Formula	Symmetry	Functional	Weight gain in the first step of magnesium uptake [%]
orthorhombic TmNi2RuBe2 intermetallic	Cmmm	r²SCAN	2.2